Computed values

In₃AlN₃As (Cm, monoclinic) by r²SCAN => average As-site bond length (4 nearest neighbors) 2.487 Å